DFT results

Formula & Space group & Method & Result \\
\hline
RaEu2NiO5 & Immm & HSE & theoretical smallest direct gap 2.59 eV \\
Rb4CeO4 & P-1 & HSE & theoretical smallest direct gap 3.36 eV; theoretical fundamental gap including spin–orbit effects 3.31 eV \\
KCeCoF6 & P-31c & HSE & theoretical smallest direct gap 4.39 eV \\
Ba3ZnO4 & Pnma & HSE & theoretical smallest direct gap 4.42 eV; theoretical fundamental gap including spin–orbit effects 4.41 eV \\
C13H9N3O4Se & P-1 & HSE & theoretical smallest direct gap 3.11 eV; theoretical fundamental gap including spin–orbit effects 3.08 eV \\
Sr2BiAmO6 & P21/c & r²SCAN & theoretical smallest direct gap 0.98 eV; theoretical fundamental gap including spin–orbit effects 0.87 eV \\
TlTcH2Br8 & C2/m & HSE & theoretical smallest direct gap 1.05 eV \\
perovskite CaRhO3 & - & HSE & theoretical smallest direct gap 0.59 eV \\
Ca2ZrF8 & I-42m & HSE & theoretical smallest direct gap 8.90 eV; theoretical fundamental gap including spin–orbit effects 8.90 eV \\
Sr3H5Br & Cmcm & HSE & theoretical smallest direct gap 3.60 eV; theoretical fundamental gap including spin–orbit effects 3.37 eV \\
K2(O2)Cl & I4/mmm & HSE & theoretical smallest direct gap 2.53 eV \\
C10H12N2O5 & P21 & HSE & theoretical smallest direct gap 5.18 eV; theoretical fundamental gap including spin–orbit effects 5.12 eV \\